First-principles data

Ba2Be3ClN3 [P321, no. 150] by r2SCAN+rVV10 => net spin moment 0.0 Bohr magnetons per atom
boron phosphide (BP) [P63/mmc, no. 194], freestanding sheet, 1 layer thick by rev-vdW-DF2 => cleavage energy Ecl 0.3 J m⁻²
intermetallic Li7Ir3Ga2 [P-3m1, no. 164] by DFT (r2SCAN) => E_f -0.3 eV per atom
cesium lanthanum cadmium telluride (CsLaCdTe3) [Cmcm, no. 63] by hybrid DFT (HSE06) => calculated min. direct gap 2.46 eV